First-principles data

CrLaS3 in Pnma, double counting: following, kelvin: 600 by PBEsol+DMFT at 600 K -> magnetic ions' share of the states at the poorer edge of that gap 36 %
Ni2SeBr2 in P-3m1, double counting: following, kelvin: 600 by PBEsol+DMFT at 600 K -> magnetic ions' share of the states at the poorer edge of that gap 50 %